Formula & Symmetry & Functional & Result \\
\hline
GdOsB$_2$ & Pnma & DFT (r2SCAN) & unit cell volume 202.1 Å³; number of formula units Z 4; volume per atom 12.63 Å³ \\
Bi$_2$CrAlO$_6$ & R3 & DFT (r2SCAN) & cell volume (hexagonal axes) 346.0 Å³; number of atoms in the cell 30 \\
LaCuF4 & P4/mmm & DFT-PBEsol & volume of the unit cell 85.04 Å³; number of atoms in the cell 6; volume per atom 14.17 Å³ \\
BaZrO$_2$ & I4/mmm & DFT (r2SCAN) & unit-cell volume 942.2 Å³; number of atoms in the cell 48 \\
FePt$_2$Cd & P4/mmm & DFT (r2SCAN) & unit cell volume (4 atoms) 62.33 Å³ \\
DyNbN$_2$ & P6$_3$/mmc & DFT (r2SCAN) & cell volume V 97.28 Å³; number of formula units Z 2 \\
CuAgCdSiS$_2$Te$_2$ & C2 & PET-OMat-S (machine-learned potential) & conventional cell volume (Z = 2) 408.4 Å³ \\
ZrSSe & P3m1 & vdW-DF-cx & unit cell volume (3 atoms) 69.97 Å³ \\
IrCoSi$_2$ & P2$_1$ & PET-OMat-S (machine-learned potential) & unit cell volume (8 atoms) 98.52 Å³ \\
ordered Mg$_{0.125}$Zn$_{0.875}$O & Pm & PET-OMAD-S+D3(BJ) (machine-learned potential) & conventional cell volume 185.7 Å³; number of atoms in the cell 16 \\
Nb4Cu & Fmmm & MACE-MPA-0 (machine-learned potential) & unit-cell volume 343.9 Å³; number of formula units Z 4 \\
trimanganese silicide & Pm$\bar{3}$n & MACE-MPA-0 (machine-learned potential) & unit cell volume (Z = 2) 88.97 Å³; volume per atom 11.12 Å³ \\
Pr$_4$Te$_3$I & I4/mmm & DFT (r2SCAN) & unit cell volume (16 atoms) 528.2 Å³ \\
Ge$_2$Si$_5$ & R3m & DFT-PBEsol & unit-cell volume (hexagonal axes, 42 atoms) 871.3 Å³ \\
CdIn$_2$GeN$_4$ & I$\bar{4}$2m & MACE-MPA-0+D3(BJ) (machine-learned potential) & unit-cell volume (Z = 2) 230.8 Å³ \\
LiCa2Ge2 & C2/m & DFT (r2SCAN) & unit cell volume 458.8 Å³; number of formula units Z 4 \\